Ca1 O12 P3 V2 [C2] | r²SCAN+U | energy above hull 1 meV/atom | density 3.12 g/cm³
C8H5NO2 [P-1] | r²SCAN+rVV10 | bulk modulus 16 GPa